Computed values

formula, space group, method, result
Co4NiSi10, I4/mmm, DFT (PBE), cell volume V 386.8 Å³; number of formula units Z 2
NaTcPO5, P321, hybrid DFT (HSE06), cell volume V 209.9 Å³; number of formula units Z 2
SnMoO5, Amm2, r²SCAN+D3(BJ), cell volume V (Z = 2) 193.5 Å³
Nb2Co3Al, Cmmm, MACE-MPA-0 (machine-learned potential), cell volume V (12 atoms) 163.2 Å³